{"formula": "YPd14In", "sg": "P4/mmm", "xc": "r2SCAN meta-GGA", "electronic density of states at the Fermi level N(EF) [per eV per atom]": 0.91}
{"formula": "YCu₂GaAl", "sg": "P4/nmm", "xc": "r2SCAN meta-GGA", "electronic density of states at the Fermi level N(EF) [per eV per atom]": 0.47}
{"formula": "WNi₆Pt₂", "sg": "P1̄", "xc": "r2SCAN meta-GGA", "electronic density of states at the Fermi level N(EF) [per eV per atom]": 1.05}
{"formula": "Sc₂Sn", "sg": "Pnma", "xc": "r2SCAN meta-GGA", "electronic density of states at the Fermi level N(EF) [per eV per atom]": 0.71}
{"formula": "TiTa₂W", "sg": "Fm3̄m", "xc": "r2SCAN meta-GGA", "electronic density of states at the Fermi level N(EF) [per eV per atom]": 1.10}
{"formula": "Cr2FeB2", "sg": "P4/mbm", "xc": "r2SCAN meta-GGA", "electronic density of states at the Fermi level N(EF) [per eV per atom]": 0.51}
{"formula": "CrFe₆Al₅", "sg": "Cmmm", "xc": "r2SCAN meta-GGA", "electronic density of states at the Fermi level N(EF) [per eV per atom]": 0.54}
{"formula": "TaVP4", "sg": "Cm", "xc": "r2SCAN meta-GGA", "electronic density of states at the Fermi level N(EF) [per eV per atom]": 0.055}
{"formula": "ScNiGa", "sg": "Pnma", "xc": "r2SCAN meta-GGA", "electronic density of states at the Fermi level N(EF) [per eV per atom]": 0.58}
{"formula": "YSc₆Se₈", "sg": "Fm3̄m", "xc": "r2SCAN meta-GGA", "electronic density of states at the Fermi level N(EF) [per eV per atom]": 0.45}
{"formula": "Ru2GaAl", "sg": "Fm-3m", "xc": "r2SCAN meta-GGA", "electronic density of states at the Fermi level N(EF) [per eV per atom]": 0.82}
{"formula": "Sc2Mg2Rh", "sg": "I4/mmm", "xc": "r2SCAN meta-GGA", "electronic density of states at the Fermi level N(EF) [per eV per atom]": 0.54}
{"formula": "Co2FeGa", "sg": "P4/mmm", "xc": "r2SCAN meta-GGA", "electronic density of states at the Fermi level N(EF) [per eV per atom]": 0.25}
{"formula": "NbNiGe", "sg": "I4/mmm", "xc": "r2SCAN meta-GGA", "electronic density of states at the Fermi level N(EF) [per eV per atom]": 0.32}
{"formula": "Ni₅Pt₂GaSi₂", "sg": "P4/mbm", "xc": "r2SCAN meta-GGA", "electronic density of states at the Fermi level N(EF) [per eV per atom]": 0.42}
{"formula": "Rh6PtGa", "sg": "C2/m", "xc": "r2SCAN meta-GGA", "electronic density of states at the Fermi level N(EF) [per eV per atom]": 1.16}
{"formula": "RbKPdAs", "sg": "Ama2", "xc": "r²SCAN+rVV10", "electronic density of states at the Fermi level N(EF) [per eV per atom]": 0.31}
{"formula": "LaMg₂Ag₂In₂", "sg": "R3̄m", "xc": "r2SCAN meta-GGA", "electronic density of states at the Fermi level N(EF) [per eV per atom]": 0.49}
{"formula": "BaSr₂Zn₉", "sg": "R3̄m", "xc": "r2SCAN meta-GGA", "electronic density of states at the Fermi level N(EF) [per eV per atom]": 0.44}
{"formula": "Nd5Ir2", "sg": "C2/c", "xc": "r2SCAN meta-GGA", "electronic density of states at the Fermi level N(EF) [per eV per atom]": 0.95}
{"formula": "KZnIn₆", "sg": "P4/mmm", "xc": "r2SCAN meta-GGA", "electronic density of states at the Fermi level N(EF) [per eV per atom]": 0.23}
{"formula": "CsCl-type erbium antimonide", "xc": "r²SCAN+rVV10", "electronic density of states at the Fermi level N(EF) [per eV per atom]": 0.46}
{"formula": "La₃Mg₃AuTl₂", "sg": "P6̄2m", "xc": "r2SCAN meta-GGA", "electronic density of states at the Fermi level N(EF) [per eV per atom]": 0.94}
{"formula": "Ti₆MnAs₂", "sg": "P6̄2m", "xc": "r2SCAN meta-GGA", "electronic density of states at the Fermi level N(EF) [per eV per atom]": 0.65}